{"compound": "NiAs-type CrSb", "method": "RPBE", "remark": "other calculations of this phase find no net moment", "magnetic moment [μB per formula unit]": 2.84}
{"compound": "AlTi5Y2Ge2", "space_group": "I4/mmm", "method": "PBE", "magnetic moment [μB/formula unit]": 0.65}
{"compound": "FeNi2Te", "space_group": "Amm2", "method": "r²SCAN", "remark": "the magnetic order is undecided", "magnetic moment [μB per formula unit]": 3.6}
{"compound": "NiLiP3O9", "space_group": "R3", "method": "optB86b-vdW+U", "magnetic moment [μB per formula unit]": 2.00}
{"compound": "In2Si", "space_group": "P21/m", "method": "r²SCAN", "net moment per formula unit [μB]": 0.00}
{"compound": "Pu3I3Cl5", "space_group": "P-62m", "method": "r2SCAN+U", "net moment per formula unit [μB]": 16.00}
{"compound": "Zn3Nb2Ti3", "space_group": "Immm", "method": "r²SCAN", "magnetic moment [μB per formula unit]": 0.00}
{"compound": "CrZr2N3", "space_group": "Immm", "method": "HISS", "remark": "another spin order may be lower", "total spin moment [μB per formula unit]": 2.85}